Task: estimate the r²SCAN result for Cr4MnCdS8 (space group F-43m, no. 216).
Answer: calculated E_g^dir 1.21 eV

Q: What does HSE give for CrScN2 (space group R-3m, no. 166)?
A: The calculated E_g^dir is 2.51 eV.

Task: estimate the HSE result for LaBa2N2H (space group P-3m1, no. 164).
Answer: calculated E_g^dir 1.75 eV, ρ 5.67 g cm⁻³ and formation energy ΔE_cp relative to the most competing phases 28 meV atom⁻¹

Q: What does HSE give for BeWO4 (beryllium tungstate) (space group P-1, no. 2)?
A: The calculated E_g^dir is 5.24 eV, the ρ is 6.76 g cm⁻³ and the formation energy ΔE_cp relative to the most competing phases is 69 meV atom⁻¹.